{"compound": "CoPrSi", "space_group": "P4/nmm, #129", "method": "r2SCAN meta-GGA", "remark": "4f moments left out", "total magnetic moment [μB per formula unit]": 0.00}
{"compound": "HfInKTeSe6", "space_group": "P312, #149", "method": "r²SCAN+rVV10", "total magnetic moment per formula unit [μB]": 0.00}
{"compound": "Rb4Si5O12", "space_group": "P-4, #81", "method": "r²SCAN+rVV10", "magnetic moment [μB/formula unit]": 0.00}
{"compound": "Mo3Y2Si4", "space_group": "P2_1/c, #14", "method": "DFT (PBE)", "magnetic moment per formula unit [μB]": 0.00}